{"formula": "SrCaBi₂O₆", "sg": "R3, no. 146", "xc": "HSE", "unit cell volume (hexagonal axes) [Å³]": 457.0, "number of formula units Z": 3, "volume per atom [Å³]": 15.23}
{"formula": "TaMoPt₂", "sg": "Pmm2, no. 25", "xc": "r²SCAN", "volume of the unit cell [Å³]": 62.52, "number of formula units Z": 1, "volume per atom [Å³]": 15.63}
{"formula": "wurtzite CdS", "sg": "P63mc", "xc": "GGA-PBEsol", "unit cell volume [Å³]": 98.82, "number of atoms in the cell": 4}
{"formula": "ZnInAlO₄", "sg": "Imma, no. 74", "xc": "MACE-MPA-0+D3(BJ) (machine-learned potential)", "unit cell volume (28 atoms) [Å³]": 316.4}